First-principles data

DFT (r2SCAN) run on La1 O6 Pt1 Ra2 [Fm-3m, No. 225] finished: site-resolved magnetic moment (Pt) = 0.35 Bohr magnetons, site-resolved magnetic moment (O) = 0.09 Bohr magnetons
HISS run on Ga1 Gd1 Pd1 [P-62m, No. 189] finished: density of states N(E) averaged over approximately EF ± 0.2 eV = 0.432 states/eV per atom, DOS spin polarization near EF = -6.63 %, maximum local spin moment = 7.204 Bohr magnetons
r2SCAN + SOC run on Ba1 S3 [P-421m, No. 113], valence-band holes finished: maximum power factor divided by relaxation time at 300 K with a Seebeck coefficient magnitude of at least 100 μV/K = 10 ×10¹⁰ W/(m K² s)
r2SCAN+rVV10 run on I4 K1 P3 [P-1, No. 2] finished: ρ_calc = 3.82 g cm⁻³, E_coh = 2.59 eV atom⁻¹
DFT (r2SCAN) run on La6 Rh1 Ru1 [R-3, No. 148] finished: electric field gradient Vzz at La = -6.39 ×10²¹ V/m², asymmetry parameter η of the La EFG tensor = 0.36, La NQCC (absolute value) = 31.8 MHz, highest-frequency La NQR line = 6.73 MHz, electric field gradient Vzz at Ru = -0.09 ×10²¹ V/m², asymmetry parameter η of the Ru EFG tensor = 0.00
DFT (r2SCAN) run on Au1 La1 Pd1 Y1 [Amm2, No. 38] finished: volume = 24.9 Å³ per atom
DFT (r2SCAN) run on Ag1 In1 Se1 Te1 [Pc, No. 7] finished: formation enthalpy = -0.44 eV atom⁻¹
r2SCAN+rVV10 run on Ca3La2Ni7 [P-3m1] finished: ρ_calc = 6.50 g cm⁻³, energy above the lowest-energy combination of other phases = 156 meV atom⁻¹, E_coh = 4.16 eV atom⁻¹, DOS at the Fermi level = 0.46 per eV per atom
DFT (r2SCAN) run on Ag4 Fe2 S1 Se7 Sn2 [Pm, No. 6] finished: shortest S–neighbor distance in the first coordination shell = 2.320 Å, longest S bond length in the first coordination shell = 2.540 Å
DFT (r2SCAN) run on SrSc(PO4)2 [C2/m] finished: B/G = 2.34, longitudinal speed of sound = 5.49 km/s, transverse sound velocity = 2.86 km/s, average sound speed v_avg = 3.20 km/s, characteristic Debye temperature Θ = 397 K, minimum phonon thermal conductivity = 1.1 W/(m·K)
r2SCAN with HSE06 band edges run on Cu1 Se7 Si1 Tb3 [P63, No. 173], Zr_Tb defect, in the growth that favours it most finished: defect formation energy of the +1 charge state for EF at the valence band edge = -0.27 eV, defect formation energy of the 0 charge state for EF at the valence band edge = 1.36 eV, defect formation energy of the -1 charge state for EF at the valence band edge = 3.70 eV
DFT (r2SCAN) run on KGdP2O7·2H2O [P21/c] finished: effective hole mass along the crystallographic c axis = 20 m₀, effective mass of holes in the b direction = 28 m₀